Simulation summary

We ran HSE06 on Tl2Co(H2P2O7)2·2H2O (P-1) and found that its sizes of the largest moments within atomic spheres (Co) is 2.66 μB.